| Crystal | Space group | Method | Remark | net magnetization [μ_B/atom] |
|---|---|---|---|---|
| BiGdMn2O6 | No. 26 | r2SCAN meta-GGA | the magnetic order is undecided | 0.10 |